Formula & Space group & Case & Functional & Result \\
\hline
MoNi3Zn2 & P4/mmm & - & r²SCAN & hull distance 17 meV atom⁻¹; atomization energy per atom 3.92 eV atom⁻¹; total density of states (TDOS) at E_F 0.54 per eV per atom; band-structure Sommerfeld coefficient γ_band 7.68 mJ/(mol K²); density 9.29 g cm⁻³ \\
CaPd2Ga2 & P4/nmm & - & r²SCAN & hull distance 12 meV atom⁻¹; atomization energy per atom 3.95 eV atom⁻¹; total density of states (TDOS) at E_F 0.52 per eV per atom; band-structure Sommerfeld coefficient γ_band 6.10 mJ/(mol K²); density 6.98 g cm⁻³ \\
TaPd7 & Fm-3m & - & PBEsol+DMFT & γ 9.440 mJ/(mol K²) \\
IrGaAl & Pnma & - & r²SCAN & hull distance 38 meV atom⁻¹; atomization energy per atom 5.19 eV atom⁻¹; total density of states (TDOS) at E_F 0.16 per eV per atom; band-structure Sommerfeld coefficient γ_band 1.14 mJ/(mol K²); density 10.79 g cm⁻³; formation energy per atom including spin-orbit coupling -0.651 eV atom⁻¹ \\
Ti2NbGe2Si4 & C222 & - & PBEsol+DMFT & γ 7.389 mJ/(mol K²) \\
Mg8CuZn4 & I4/m & - & r²SCAN & hull distance 90 meV atom⁻¹; atomization energy per atom 1.83 eV atom⁻¹; total density of states (TDOS) at E_F 0.33 per eV per atom; band-structure Sommerfeld coefficient γ_band 10.0 mJ/(mol K²); density 3.55 g cm⁻³ \\
CsMnVO4 & R-3 & - & a learned potential, harmonic, at constant volume, on a structure that the potential relaxed and DFT didn't & constant-volume heat capacity C_V at 298 K (MLIP, harmonic approximation) 137.2 J/(mol K) \\
NbWCr2 & Fm-3m & - & r²SCAN & hull distance 166 meV atom⁻¹; atomization energy per atom 5.21 eV atom⁻¹; total density of states (TDOS) at E_F 0.54 per eV per atom; band-structure Sommerfeld coefficient γ_band 5.12 mJ/(mol K²); density 11.16 g cm⁻³; formation energy per atom including spin-orbit coupling 0.141 eV atom⁻¹ \\
Fe5Si7 & I4mm & -1% biaxial strain in the (001) plane & PBEsol+DMFT & γ 47.51 mJ/(mol K²) \\
Sr3Mn2WO9 & P-3m1 & - & r²SCAN & hull distance 0.0 meV atom⁻¹; atomization energy per atom 5.78 eV atom⁻¹; total density of states (TDOS) at E_F 0.03 per eV per atom; band-structure Sommerfeld coefficient γ_band 0.9 mJ/(mol K²); density 6.37 g cm⁻³; formation energy per atom including spin-orbit coupling -2.750 eV atom⁻¹ \\
Sc3RhGaAl2SnGe & Pm & - & PBEsol+DMFT & γ 7.191 mJ/(mol K²) \\
PbTe3 & I4/mmm & - & r2SCAN+rVV10 & hull distance 101 meV atom⁻¹; atomization energy per atom 2.80 eV atom⁻¹; total density of states (TDOS) at E_F 0.40 per eV per atom; band-structure Sommerfeld coefficient γ_band 3.80 mJ/(mol K²); density 7.44 g cm⁻³; formation energy per atom including spin-orbit coupling -0.115 eV atom⁻¹ \\